Calculated properties

DFT (r2SCAN) predicts that Hf4Ga3 in P6/mmm has a field gradient Vzz (Ga) of 6.13 ×10²¹ V/m², a field gradient's asymmetry (Ga) of 0.92, a quadrupole coupling size (Ga) of 25.4 MHz and a highest NQR line (Ga) of 14.4 MHz. r2SCAN+rVV10 gives C8H18Cl4N2O4Pt in P21/c a field gradient Vzz (N) of -1.74 ×10²¹ V/m², a field gradient's asymmetry (N) of 0.97, a quadrupole coupling size (N) of 0.861 MHz and a highest NQR line (N) of 0.855 MHz. DFT (r2SCAN) gives AgBiF4 in I41/amd a field gradient Vzz (Ag) of 1.54 ×10²¹ V/m², a field gradient's asymmetry (Ag) of 0.00, a field gradient Vzz (Bi) of -4.04 ×10²¹ V/m², a field gradient's asymmetry (Bi) of 0.00, a quadrupole coupling size (Bi) of 41.2 MHz and a highest NQR line (Bi) of 6.87 MHz. DFT (r2SCAN) predicts that La2Ni4GaGe3 in P-4m2 has a field gradient Vzz (La) of 4.53 ×10²¹ V/m², a field gradient's asymmetry (La) of 0.40, a quadrupole coupling size (La) of 22.6 MHz, a highest NQR line (La) of 4.76 MHz, a field gradient Vzz (Ga) of -5.55 ×10²¹ V/m² and a field gradient's asymmetry (Ga) of 0.00.